Q: What does r2SCAN shifted to the HSE06 gap give for open-framework silicon (Si24)?
A: The computed absorption onset energy minus bandgap is 0.86 eV, the direct-transition absorption onset at α = 10 × 10⁴ cm⁻¹ is 2.83 eV, the direct absorption coefficient at 589 nm is 2.6 per μm and the ideal solar conversion efficiency of a 0.5 micron thick PV cell without phonon-assisted absorption is 12.7 %.

Q: What does PBEsol give for Hf2MnRh [P4/mmm]?
A: The incompressibility is 194 GPa.

Q: What does r2SCAN give for SrPbGeO5 [P-1]?
A: The atomic volume is 14.4 Å³ per atom.

Q: What does r2SCAN+U give for C-type vanadium(III) metaphosphate [Cc]?
A: The Pugh's ratio B/G is 1.18, the longitudinal sound velocity is 6.34 km s⁻¹, the shear sound velocity is 4.00 km s⁻¹, the average speed of sound is 4.40 km s⁻¹, the TD is 568 K and the minimum lattice thermal conductivity κ_min is 1.5 W m-1 K-1.

Task: estimate the PET-MAD-S 1.6 (machine-learned potential) result for trigonal Ga3N2As [P3m1] (-1% (10-10) biaxial strain).
Answer: lowest zone-center optical phonon frequency (negative if imaginary) 38.04 cm^-1

Task: estimate the PBEsol result for L21 NbCo2Al.
Answer: unit-cell parameter a 5.890 angstrom, mass per unit volume 7.727 g/cc, mean nearest-neighbor separation 2.551 angstrom, shortest Co–neighbor distance in the first coordination shell 2.551 angstrom and maximum distance from Co to its first-shell neighbors 2.551 angstrom
In experiments on NbCo2Al (Fm-3m), a = 5.935 Å (298 K).

Task: estimate the r2SCAN result for non-crystalline WIrAu (atomic ratio W:Ir:Au = 55:40:5) (remark: a learned potential made the glass).
Answer: Kubo-Greenwood resistivity at 300 K 165 micro-ohm cm

Task: estimate the PBEsol result for orthorhombic Ti5WGe2Si2 [Cmmm].
Answer: average DOS within approximately ±0.2 eV of the Fermi level 0.777 states/eV per atom

Q: What does r2SCAN+D3(BJ) give for trigonal Nb2Ta2S5Se3 [P3m1] (3 GPa)?
A: The unit-cell parameter a is 3.371 angstrom, the unit cell dimension c is 23.30 angstrom, the mass per unit volume is 6.842 g/cc and the mean nearest-neighbor separation is 2.487 angstrom.

Task: estimate the the study of adsorption in HSE06+D4 (starting from r2SCAN's structures) result for the (001) facet of orthorhombic TlScHfSe4 [Pnma].
Answer: adsorption energy E_ads of CO calculated using HSE06 with the D4 dispersion correction -0.63 eV

Task: estimate the r2SCAN+rVV10 result for C12H12Br3N2Sb [P-1].
Answer: shear modulus of elasticity 6.1 GPa, Young's modulus E 16.1 GPa, Poisson's ratio 0.33, mass per unit volume 2.40 g/cc, bulk modulus −V(∂P/∂V) 11.0 GPa and AU 13

Task: estimate the r2SCAN result for the (101) surface of TaW7 [P4/mmm] (ending in half a plane of W over TaW and, on the other side, ending in half a plane of W over 2 W and 2 W).
Answer: averaged surface energy E_surf 3.91 J/m² and mean direction-averaged surface stress (tensile positive) 2.5 N/m

Task: estimate the r2SCAN result for dilute O_B in orthorhombic Mo2RuB2 [Pnnm] (remark: with a chemical potential of -0.77 eV for the replaced atom).
Answer: impurity solution energy relative to its pure element -0.03 eV

Q: What does r2SCAN give for ZrZn2Si [P4/mmm]?
A: The unscreened plasma energy of the conduction electrons is 5.98 eV, the smallest principal Drude plasma energy ħω_p is 5.35 eV, the energy of the lowest plasmon mode is 16.17 eV, the solar absorptance at zero transmittance is 43 %, the daylight transmission at 10 nm thickness is 22 % and the width of the photon-energy range with hyperbolic dispersion is 0.00 eV.

Task: estimate the r2SCAN result for triclinic Na5UO2(HSO4)(SO4)3·H2O [P-1].
Answer: E(VB) − E(VB−1) 0.01 eV

Task: estimate the PET-MAD-S 1.6 (machine-learned potential) result for trigonal NbTiMo4 [P3m1].
Answer: incompressibility 163 GPa

Q: What does r2SCAN+rVV10 give for amorphous Zr66Sc22Al6Nb6 oxide (remark: a learned potential made the glass)?
A: The specific heat capacity in the harmonic approximation at 500 K is 0.598 kJ/(kg K) and the specific heat capacity in the harmonic approximation at 600 K is 0.618 kJ/(kg K).

Q: What does r2SCAN+rVV10 give for C18H15IO2S [P21]?
A: The magnitude of the I quadrupole coupling constant is 1777 MHz and the highest NQR transition frequency for I is 532 MHz.

Task: estimate the r2SCAN+U result for orthorhombic chromium(II) oxide [Cccm] (T = 300 K).
Answer: a-axis lattice thermal conductivity of a single 100 nm grain 26 W m-1 K-1, intragrain lattice thermal conductivity along b for a grain size of 100 nm 27 W m-1 K-1 and phonon thermal conductivity in the c direction inside one 100 nm grain 21 W m-1 K-1

Task: estimate the r2SCAN+rVV10 result for monoclinic gallium dibromide [C2/m].
Answer: maximum distance from Br to its first-shell neighbors 2.481 angstrom

Q: What does r2SCAN+rVV10 give for orthorhombic BaAu2SnS4 [C2221]?
A: The electron occupation of the 5p subshell per tin atom is 2.0, the electron occupation of the 3p subshell per sulfur atom is 4.8 and the occupied S 3p band centre relative to the VBM is -3.28 eV.

Q: What does PBEsol give for Va_Si^{0} (next to 2 Hf, 6 Ni and 1 Ti) in orthorhombic Hf2TiNi4Si4 [Immm] (33 atoms per supercell)?
A: The average DOS within approximately ±0.4 eV of the Fermi level is 0.495 states/eV per atom.

Task: estimate the r2SCAN+rVV10 result for CdF2(111) (fluorite structure) covered by Nb(110).
Answer: equilibrium interfacial distance d0 1.37 angstrom

Q: What does r2SCAN+rVV10 with HSE06 band edges give for the wurtzite-stannite Cu2HgSiS4(010)/orthorhombic Sr3As4(010) heterojunction?
A: The hole barrier from Cu2HgSiS4 into Sr3As4 is -0.60 eV and the electron barrier from Sr3As4 into Cu2HgSiS4 is -0.09 eV.

Task: estimate the PBEsol result for tetragonal MoPt3Zn2 [P4/mmm].
Answer: lowest zone-center optical phonon frequency (negative if imaginary) 54.59 cm^-1

Q: What does r2SCAN give for orthorhombic HfMoGa [Imma]?
A: The elastic constant C44 is 108 GPa, the elastic constant C55 is 98.2 GPa and the elastic constant C66 is 79.6 GPa.

Task: estimate the r2SCAN result for monoclinic Zr2IrSi [P21/m].
Answer: DOS(EF) 0.85 per eV per atom

Task: estimate the r2SCAN+rVV10 result for orthorhombic SrSbAs [Cmm2].
Answer: worst-axis resistivity scaling figure of merit ρ0 × λ 159 ×10⁻¹⁶ Ω m²

Q: What does r2SCAN give for non-crystalline TiCuIrCo (atomic ratio Ti:Cu:Ir:Co = 52:30:13:5) (remark: a learned potential made the glass; some cells are partly ordered)?
A: The dens. is 8.10 g/cc.

Q: What does r2SCAN+rVV10 give for glassy Si–Ge–Al–O (17.7 at.% Si, 11.6 at.% Ge, 4.8 at.% Al and 65.9 at.% O) (remark: a learned potential made the glass)?
A: The specific heat capacity in the harmonic approximation at 100 K is 0.243 kJ/(kg K), the specific heat capacity in the harmonic approximation at 150 K is 0.369 kJ/(kg K), the specific heat capacity in the harmonic approximation at 200 K is 0.472 kJ/(kg K), the specific heat capacity in the harmonic approximation at 250 K is 0.558 kJ/(kg K), the specific heat capacity in the harmonic approximation at 300 K is 0.628 kJ/(kg K) and the specific heat capacity in the harmonic approximation at 400 K is 0.732 kJ/(kg K).

Q: What does r2SCAN give for V2NiPt8 [Immm]?
A: The shortest V–Pt distance is 2.57 angstrom and the shortest Ni–Pt distance is 2.59 angstrom.

Task: estimate the HSE06 result for Rb2HgZn3F12 [P21/m].
Answer: max abs(m) in Hg atomic spheres 0.31 μ_B, max abs(m) in F atomic spheres 0.19 μ_B and max abs(m) in Zn atomic spheres 0.18 μ_B